Calculations on the (0001) surface of Sr7Ru6O21 in R3 (ending in Sr over 3 O) with r²SCAN yield a vacuum work function of 4.02 eV.
With r²SCAN, we obtain for Zr3Nb2Ga3(11-22) surface in P63/mcm, No. 193 a vacuum work function of 3.80 eV.
Calculations on the (11-20) surface of Co5Cu in P-6m2 (3.7 Å film) with PBEsol yield a vacuum work function of 4.52 eV.
With PBEsol, we obtain for BaCu4Te2(110) surface in Cmmm, No. 65 a vacuum work function of 3.57 eV.